Calculated properties

Formula, Symmetry, System, Method, Calculated lowest dipole-allowed excitonic transition energy (using the G_0W_0 gap) [eV]
Na2HfSe3, "P-31m, trigonal", gap: G0W0, "the Bethe-Salpeter equation (on r2SCAN's bands, from G0W0's gap)", 2.89